* Ti5N4 [I4/m]: DFT-r2SCAN unit cell volume 189.8 Å³, number of formula units Z 2
* PbSi3C2Ge2 [P3m1]: rVV10 unit-cell volume 137.4 Å³, number of atoms in the cell 8, volume per atom 17.17 Å³
* Rb2PtCl6 [Fm-3m]: r2SCAN+rVV10 unit-cell volume 947.9 Å³, number of atoms in the cell 36, volume per atom 26.33 Å³
* L11 PtCu [R-3m]: DFT-PBEsol unit cell volume (hexagonal axes) 80.42 Å³, number of formula units Z 3, volume per atom 13.40 Å³
* CaLa8Co4 [C2/m]: DFT-r2SCAN unit cell volume 831.2 Å³, number of formula units Z 2
* orthorhombic InAuO [Cmme]: DFT-PBEsol unit cell volume (12 atoms) 236.5 Å³
* rhombohedral MgGeO$_3$ [R32]: SevenNet-l3i5 (machine-learned potential) conventional cell volume (hexagonal axes, 30 atoms) 301.1 Å³
* Sn3Si [Pmma]: SevenNet-l3i5 (machine-learned potential) cell volume V 252.8 Å³, number of atoms in the cell 8, volume per atom 31.59 Å³
* Co4Nb2O9 [P-3c1]: PBE+D3 (remark: D3 may have made this false) unit-cell volume (Z = 2) 323.7 Å³, volume per atom 10.79 Å³
* monoclinic CsSc$_6$Se$_8$ [P2/m]: DFT-r2SCAN conventional cell volume 395.6 Å³, number of formula units Z 1
* trigonal TiO$_2$ [P3$_2$21]: PET-OMAD-S (machine-learned potential) unit-cell volume (Z = 3) 176.4 Å³, volume per atom 19.60 Å³
* orthorhombic NaOH [Pbcm]: DFT-r2SCAN unit cell volume 113.6 Å³, number of formula units Z 4
* tetragonal FeIr$_6$Co [P4/mmm]: DFT-PBE (remark: not the ground state; doubtful) cell volume V 110.3 Å³, number of atoms in the cell 8
* BaTi2Sb2S [P4/mmm]: PET-OMat-S (machine-learned potential) unit-cell volume (Z = 1) 148.6 Å³
* cubic Li$_3$SbS$_4$ [P-43n]: DFT-r2SCAN volume of the unit cell 344.3 Å³, number of atoms in the cell 16, volume per atom 21.52 Å³
* trigonal Li$_2$NiCu$_9$ [P-3m1]: WC unit cell volume (12 atoms) 134.3 Å³, volume per atom 11.19 Å³
* monoclinic ZrTi$_2$Te$_4$ [C2/m]: DFT-r2SCAN unit-cell volume (Z = 2) 360.1 Å³
* triclinic B$_3$InP$_2$As$_2$ [P1]: PET-MAD-S 1.6 (machine-learned potential) unit cell volume 124.1 Å³, number of formula units Z 1, volume per atom 15.52 Å³
* Sn2Hg2ZnS5 [R3m]: DFT-PBEsol volume of the conventional unit cell (hexagonal axes) 799.3 Å³, number of atoms in the cell 30
* orthorhombic TiSnS$_4$ [Imma]: DFT-PBE conventional cell volume 538.9 Å³, number of atoms in the cell 24
* orthorhombic MgTi$_5$Cr$_6$Ge$_6$ [Amm2]: DFT-r2SCAN cell volume 554.4 Å³, number of atoms in the cell 36
* tetragonal LuInV$_2$O$_8$ [I-4]: DFT-r2SCAN conventional cell volume 267.1 Å³, number of formula units Z 2
* CsCl-type IrAl: PET-OMat-S (machine-learned potential) volume of the unit cell (Z = 1) 27.39 Å³
* hexagonal Co$_6$CuP$_4$ [P-6m2]: DFT-r2SCAN cell volume (Z = 1) 119.5 Å³, volume per atom 10.86 Å³
* rhombohedral MnMo$_2$O$_4$ [R-3m]: r2SCAN+U conventional cell volume (hexagonal axes, 42 atoms) 526.7 Å³
* ZrCo2BSi [I4mm]: TM unit cell volume 115.9 Å³, number of atoms in the cell 10, volume per atom 11.59 Å³
* Sr2HoMoO6 [P21/c]: DFT-r2SCAN conventional cell volume 275.8 Å³, number of formula units Z 2
* trigonal KAgSiF$_6$ [P312]: PET-MAD-S 1.6 (machine-learned potential) conventional cell volume 142.8 Å³, number of formula units Z 1, volume per atom 15.87 Å³
* tetragonal Ru$_2$Si$_3$ [I4/mmm]: SevenNet-l3i5 (machine-learned potential) unit cell volume 129.8 Å³, number of atoms in the cell 10
* orthorhombic HgZn$_2$S$_2$Se [Imm2]: PET-OMAD-S (machine-learned potential) cell volume (Z = 2) 263.9 Å³, volume per atom 21.99 Å³
* tetragonal Cd$_2$ZnTe$_3$ [I-4m2]: bond-order (force field) volume of the unit cell (Z = 2) 380.7 Å³
* tetragonal KLaHf$_2$O$_6$ [I-42m]: MACE-MPA-0 (machine-learned potential) unit cell volume 276.3 Å³, number of atoms in the cell 20